According to DFT-r2SCAN, ZnCo2ZrHf (Imm2, #44) (+1.5% uniaxial strain along [010]) has a density of states within about 0.2 eV of the Fermi level of 0.853 states/eV per atom, an energy relative to the unstrained cell of 2.214 meV/atom and a uniaxial stress, positive in tension of 2.907 GPa.

According to r2SCAN+rVV10, MgCdTe2 (Pmc21) has a bulk over shear modulus of 3.14, a longitudinal sound speed of 3.46 km/s, a transverse sound speed of 1.64 km/s, a mean sound speed of 1.84 km/s, a Debye temperature of 169 K and a minimum lattice thermal conductivity of 0.36 W/(m K).

According to DFT-r2SCAN, MgY (P4/nmm, #129) has a resistivity times mean free path along worst axis of 28.1 ×10⁻¹⁶ Ω m².

At the DFT-r2SCAN level, LaIr3Si2 (P6/mmm) shows a states at the Fermi level of 0.31 per eV per atom.

At the DFT-r2SCAN level, the Zn 2p XPS peak of beta-NaFeO2-type ZnGeN2 (reference: zinc, in space group 194) shows a binding energy from the valence band top of 1020.09 eV, a binding energy shift of -1.71 eV, an initial state part of the shift of -3.15 eV and a screening part of the shift of 1.45 eV.

At the DFT-PBEsol level, GaIn3AsSb3 (Pm, #6) shows a lowest optical phonon at the zone centre (negative if imaginary) of 27.65 cm⁻¹.

According to DFT-r2SCAN, NiAs-type CoSb (P63/mmc, #194) has a percent change of axes for 1 percent of volume (a) of 0.37 and a percent change of axes for 1 percent of volume (c) of 0.27.

According to r2SCAN+rVV10, a (201)-oriented CaSrN surface (C2/m, #12) has a work function of 2.5 eV.

According to DFT-r2SCAN, Sc6MgZn5 (Immm) has a bulk modulus of 75 GPa.

At the r2SCAN+rVV10 with HSE06 band edges level, O replacing As in In4CdAs4S (R3m, #160) (site 3a at 0 0 0.95) shows a transition level above valence band (+1/0) of 0.47 eV and a transition level below conduction band (+1/0) of 0.00 eV.

According to DFT-r2SCAN, a (010)-oriented Ir5Ti6 surface (Cmmm, #65) (19.0 Å film) has a work function of 4.3 eV.

At the DFT-r2SCAN level, TiThCeN4 (Cmcm, #63) shows a mean electron mass of 2.50 m_e.

According to PBE0, C7H13ClN2O5 (P21/c, #14) has a calculated band gap of 6.9 eV.

At the DFT-HSE06 level, half-Heusler HfCoBi (F-43m) shows an electronic permittivity of 16.7, a refractive index of 4.09, a birefringence of 0.000, a reflectance below the gap of 0.368 and an electronic polarisability of 11.7 Å³ per formula unit.

At the DFT-r2SCAN level, the Ta 4f XPS peak of Pt3Ta (Pmmn, #59) (reference: tantalum, in space group 229) shows a binding energy from the Fermi level of 23.67 eV, a binding energy shift of 2.07 eV, an initial state part of the shift of 2.02 eV and a screening part of the shift of 0.04 eV.

According to DFT-r2SCAN, a neutral missing C atom in α-Ti3SiC2 (C-rich) has a defect formation energy of 2.6 eV.